Calculated properties

Task: estimate the r2SCAN meta-GGA result for WPd₂Ag (space group P4/mmm).
Answer: unit cell volume 62.12 Å³, number of atoms in the cell 4 and volume per atom 15.53 Å³

Task: estimate the GGA-PBEsol result for FeSn₂ (space group Fmmm).
Answer: conventional cell volume 435.5 Å³ and number of formula units Z 8